CsHgInF6 [P312, #149] by MS-B86bl → unit cell volume (Z = 1) 209.5 Å³, volume per atom 23.28 Å³
TaNb [R-3m, #166] by PET-OMAD-S (machine-learned potential) → unit cell volume (hexagonal axes) 108.9 Å³, number of atoms in the cell 6
Ag2MnN2 [P-3m1, #164] by DFT (r2SCAN) → unit cell volume (5 atoms) 59.40 Å³
KPbRhCl6 [P-31c] by r2SCAN+rVV10 → unit cell volume 509.4 Å³, number of atoms in the cell 18
CrHSeS [Imma, #74] by DFT-PBE → unit cell volume 550.7 Å³, number of formula units Z 8, volume per atom 17.21 Å³
RuCoNiGe6 [Imm2, #44] by DFT-PBEsol → unit cell volume (Z = 2) 277.7 Å³
rock-salt ScN [Fm-3m] by PET-OMAD-S (machine-learned potential) → unit cell volume (8 atoms) 89.09 Å³
SiS2-type BeBr2 by DFT (LDA) → unit cell volume 292.5 Å³, number of formula units Z 4